Within rVV10, trigonal TiAs2O6ClF (P3, trigonal) (remark: doubtful: it relaxed to a cell whose proportions differ from the given one's by over 8%) is found to have a unit-cell volume of 176.5 Å³ and a number of formula units Z of 1. ScNiCuAl (F-43m) was studied in DFT-r2SCAN, where its unit-cell volume (16 atoms) equals 225.4 Å³ and its volume per atom equals 14.09 Å³. Ga7AlTeSe7 (P3m1) was studied in MACE-MPA-0+D3(BJ) (machine-learned potential), where its unit-cell volume equals 403.5 Å³ and its number of formula units Z equals 1. rhombohedral In8As3Sb5 (R3m, rhombohedral) was studied in MACE-MPA-0 (machine-learned potential), where its unit-cell volume (hexagonal axes) equals 1617 Å³ and its number of formula units Z equals 3. Within DFT-r2SCAN, monoclinic Sr2Cu2Cr2TeS5 (Pm, monoclinic) is found to have a unit-cell volume (12 atoms) of 248.7 Å³ and a volume per atom of 20.73 Å³. Within r²SCAN+rVV10, tetragonal Hf3Pd5 (P4/mmm, tetragonal) is found to have a unit-cell volume of 135.4 Å³, a number of atoms in the cell of 8 and a volume per atom of 16.93 Å³. Within r²SCAN+rVV10, rhombohedral MgBe2Ta2N4 (R-3m, rhombohedral) is found to have a unit-cell volume (hexagonal axes) of 241.6 Å³, a number of atoms in the cell of 27 and a volume per atom of 8.950 Å³. Within DFT-r2SCAN, monoclinic PdZrO3 (P21, monoclinic) is found to have a unit-cell volume (80 atoms) of 943.2 Å³. Within MACE-MPA-0 (machine-learned potential), orthorhombic HfTiN2 (Pmmn, orthorhombic) is found to have a unit-cell volume (8 atoms) of 84.80 Å³ and a volume per atom of 10.60 Å³. monoclinic SiI2ClF5 (Cm, monoclinic) was studied in r²SCAN+D4, where its unit-cell volume equals 437.9 Å³ and its number of formula units Z equals 2. trigonal Ga2AlP3 (P3m1, trigonal) was studied in DFT-r2SCAN, where its unit-cell volume (Z = 1) equals 121.9 Å³. Within DFT-PBE, Gd3ScS6 (P21/m) is found to have a unit-cell volume of 424.4 Å³, a number of atoms in the cell of 20 and a volume per atom of 21.22 Å³. Within MACE-MPA-0 (machine-learned potential), Ac4Cu4O4Se3S (I4mm) is found to have a unit-cell volume of 628.0 Å³ and a number of formula units Z of 2. Within rVV10, triclinic C4I4S3 (P-1, triclinic) is found to have a unit-cell volume of 578.0 Å³, a number of formula units Z of 2 and a volume per atom of 26.27 Å³. Within DFT-r2SCAN, orthorhombic ThMn2SiC (Cmcm, orthorhombic) is found to have a unit-cell volume (Z = 4) of 314.2 Å³. Within DFT-r2SCAN, hexagonal SrAgPb (P-6m2, hexagonal) is found to have a unit-cell volume of 86.19 Å³ and a number of atoms in the cell of 3.